DFT results

According to SevenNet-l3i5 (machine-learned potential), tetragonal Mg4Cu3Ga (P4/mmm) has a lowest optical phonon at the zone centre (negative if imaginary) of 65.31 cm⁻¹.
According to DFT (PBEsol), hexagonal Nb3Co2Al3 (P-62m) has a lowest optical phonon at the zone centre (negative if imaginary) of 129.4 cm⁻¹.
At the DFT (PBEsol) level, tetragonal AuCl (aurous chloride) (I41/amd) shows a lowest optical phonon at the zone centre (negative if imaginary) of 33.11 cm⁻¹.
At the MACE-MPA-0 (machine-learned potential) level, tetragonal BaCuSn3 (I4mm) (+0.5% (100) biaxial strain) shows a lowest optical phonon at the zone centre (negative if imaginary) of 57.19 cm⁻¹.
According to HISS, cubic PbSe2 (lead diselenide) (Pa-3) has a lowest optical phonon at the zone centre (negative if imaginary) of 13.81 cm⁻¹.
At the r2SCAN meta-GGA level, A15 niobium-three-tin (+2% [111] uniaxial strain, lateral dimensions fixed) shows a lowest optical phonon at the zone centre (negative if imaginary) of 72.80 cm⁻¹.
At the DFT (PBEsol) level, orthorhombic W2Ru3Ag3 (Amm2) shows a lowest optical phonon at the zone centre (negative if imaginary) of 83.39 cm⁻¹, an electron-phonon coupling constant λ of 0.389 and an electrons' mean free path at 300 K of 4.073 nm.
At the DFT (PBEsol) level, monoclinic Na2CaCd2Te4 (C2/m) shows a lowest optical phonon at the zone centre (negative if imaginary) of 32.86 cm⁻¹.
According to DFT (PBEsol), cubic tetranickel nitride (-0.8% (001) biaxial strain) has a lowest optical phonon at the zone centre (negative if imaginary) of 96.84 cm⁻¹.
According to EAM (force field), cubic PtAgCu2 (Fm-3m) has a lowest optical phonon at the zone centre (negative if imaginary) of 128.6 cm⁻¹.
According to HSE06+D3, rhombohedral F (elemental fluorine) (R-3m) (under 4 GPa pressure) has a lowest optical phonon at the zone centre (negative if imaginary) of 27.33 cm⁻¹.
According to MACE-MPA-0 (machine-learned potential), orthorhombic W2Ru5Ir (Amm2) has a lowest optical phonon at the zone centre (negative if imaginary) of 97.81 cm⁻¹.
According to DFT (PBEsol), orthorhombic CdB2O4 (cadmium metaborate) (Cccm) ([100] axis strained uniaxially by -0.8%) has a lowest optical phonon at the zone centre (negative if imaginary) of 43.17 cm⁻¹, a mean electronic relative permittivity of 3.532 and a long-wavelength refractive index (mean over directions) of 1.879.
According to r2SCAN meta-GGA, tetragonal Zr2MoAu (P4/mmm) (strained +0.75% in shear between [100] and [001]) has a lowest optical phonon at the zone centre (negative if imaginary) of 101.5 cm⁻¹.
According to PET-MAD-S 1.6 (machine-learned potential), rhombohedral BeCd3S2Se2 (R3m) has a lowest optical phonon at the zone centre (negative if imaginary) of -209.3 cm⁻¹.
At the r2SCAN meta-GGA level, tetragonal Hf5MnRh4 (P4/mmm) shows a lowest optical phonon at the zone centre (negative if imaginary) of 38.30 cm⁻¹.
At the r2SCAN meta-GGA level, orthorhombic Ag2ZnGeS2Te2 (Fmm2) shows a lowest optical phonon at the zone centre (negative if imaginary) of 24.33 cm⁻¹.
According to PET-OMat-S (machine-learned potential), NiSnO2 (P63/mmc) (remark: not the ground state) has a lowest optical phonon at the zone centre (negative if imaginary) of 19.04 cm⁻¹.
At the DFT (PBEsol) level, trigonal LaPtBiO6 (P312) shows a lowest optical phonon at the zone centre (negative if imaginary) of 91.32 cm⁻¹.
At the PET-OMat-S (machine-learned potential) level, CrB-type niobium monoboride (Cmcm) (+4.5% (010) biaxial strain, out-of-plane dimension fixed) shows a lowest optical phonon at the zone centre (negative if imaginary) of 176.3 cm⁻¹.
At the HSE06 hybrid DFT level, Na2CuNbS4 (I-42m) shows a lowest optical phonon at the zone centre (negative if imaginary) of 63.37 cm⁻¹.
According to DFT (PBEsol), half-Heusler ScPtSb (-2% (110) biaxial strain) has a lowest optical phonon at the zone centre (negative if imaginary) of 158.8 cm⁻¹, a mean lattice thermal conductivity at 300 K of 14.94 W/(m K) and a mean lattice thermal conductivity at 300 K with a single isotope of each element of 15.04 W/(m K).
At the r2SCAN meta-GGA level, orthorhombic perovskite potassium metaniobate (strained +1.12% in shear between [001] and [100]) shows a lowest optical phonon at the zone centre (negative if imaginary) of 119.2 cm⁻¹, a mean electronic relative permittivity of 4.865 and a long-wavelength refractive index (mean over directions) of 2.206. Measurements on unstrained KNbO3 (Amm2) find an electronic permittivity of 4.69 and a refractive index of 2.21 (single crystal).
According to DFT (PBEsol), cubic NbCo2Cu (Fm-3m) (+1.5% (001) biaxial strain, out-of-plane dimension fixed) has a lowest optical phonon at the zone centre (negative if imaginary) of 195.0 cm⁻¹.
At the HSE06 hybrid DFT level, monoclinic RbKZnSn (P21/m) (+1.2% (001) biaxial strain) shows a lowest optical phonon at the zone centre (negative if imaginary) of 42.04 cm⁻¹.
At the GAM level, Ca3Cd2Cu2As4 (P-3m1) shows a lowest optical phonon at the zone centre (negative if imaginary) of 45.05 cm⁻¹.
At the SevenNet-l3i5 (machine-learned potential) level, HfIr (P4/mmm) (on the lattice of NbIr) shows a lowest optical phonon at the zone centre (negative if imaginary) of 83.90 cm⁻¹.
At the HSE06+D3(BJ) level, I8BrCl3 (P1) (-0.75% biaxial strain in the (100) plane) shows a lowest optical phonon at the zone centre (negative if imaginary) of 14.42 cm⁻¹.
At the DFT (PBEsol) level, trigonal GeTe2 (germanium ditelluride) (P3121) shows a lowest optical phonon at the zone centre (negative if imaginary) of -31.40 cm⁻¹.
At the PET-MAD-S 1.6 (machine-learned potential) level, rhombohedral SrAu4Sb2 (R-3m) shows a lowest optical phonon at the zone centre (negative if imaginary) of -35.65 cm⁻¹.
At the DFT (PBEsol) level, MgCdNi4Ga2 (Cmmm) (remark: doubtful: it relaxed to a cell whose proportions differ from the given one's by over 8%) shows a lowest optical phonon at the zone centre (negative if imaginary) of 75.93 cm⁻¹.
According to DFT (PBEsol), trigonal TaHfMo4 (P-3m1) has a lowest optical phonon at the zone centre (negative if imaginary) of 127.9 cm⁻¹, a resistivity from phonons at 300 K (in the basal plane) of 8.659 μΩ cm, a resistivity from phonons at 300 K (along c) of 8.708 μΩ cm, an electron-phonon coupling constant λ of 0.379 and an electrons' mean free path at 300 K of 9.521 nm.